r²SCAN+SOC predicts that tetragonal RhNi4Co4 (I4/mmm) has a spin part of the magnetisation of 1.30 T.

r²SCAN+SOC gives orthorhombic Pt5RhV2 (Pbam) a spin part of the magnetisation of 0.20 T.

r²SCAN+SOC predicts that V7Sn (I4/mmm) has a spin part of the magnetisation of 0.07 T.

r²SCAN+SOC predicts that AgNiSe2 (R-3m) has a spin part of the magnetisation of 0.14 T.

r²SCAN+SOC gives tetragonal In4Ti2Zr (I4/mmm) a spin part of the magnetisation of 0.12 T.

r²SCAN+SOC gives Na3CrCl6 (P-31c) a spin part of the magnetisation of 0.14 T.

r²SCAN+SOC gives orthorhombic ZnCo6Hf5 (Immm) a spin part of the magnetisation of 0.27 T.

r²SCAN+SOC gives orthorhombic Ni13Fe3 (Amm2) a spin part of the magnetisation of 1.22 T.

r²SCAN+SOC predicts that FeAuTe4 (C2/m) has a spin part of the magnetisation of 0.20 T.

r²SCAN+SOC gives monoclinic Ga2Pt2Ni5 (C2/m) a spin part of the magnetisation of 0.22 T.

r²SCAN+SOC predicts that monoclinic GaAgCoLa2 (P21/m) has a spin part of the magnetisation of 0.08 T.

r²SCAN+SOC predicts that trigonal ZnRhNi (P-3m1) has a spin part of the magnetisation of 0.33 T.

r²SCAN+SOC predicts that monoclinic Cu2Pd2Ni (C2/m) has a spin part of the magnetisation of 0.18 T.

r²SCAN+SOC predicts that cubic InTi3 (Pm-3m) has a spin part of the magnetisation of 0.73 T.

r²SCAN+SOC gives triclinic WMg2AgO6 (P1) a spin part of the magnetisation of 0.10 T.

r²SCAN+SOC predicts that cubic InMn4CuSe8 (F-43m) has a spin part of the magnetisation of 0.60 T.

r²SCAN+SOC predicts that Nb2MnCo9 (P4/mmm) has a spin part of the magnetisation of 1.08 T.

r²SCAN+SOC predicts that CoRh4CuGa2 (P4/mmm) has a spin part of the magnetisation of 0.39 T.

r²SCAN+SOC predicts that tetragonal Ir5CoV4 (P4/mmm) has a spin part of the magnetisation of 0.23 T.

r²SCAN+SOC gives tetragonal PdRh5Fe2 (I4/mmm) a spin part of the magnetisation of 0.93 T.

r²SCAN+SOC gives FeNi2GaN (P4/mmm) a spin part of the magnetisation of 0.48 T.

r²SCAN+SOC predicts that orthorhombic RhCo6Fe5 (Cmmm) has a spin part of the magnetisation of 2.23 T.

r²SCAN+SOC gives tetragonal CuNi2Mn (P4/mmm) a spin part of the magnetisation of 1.23 T.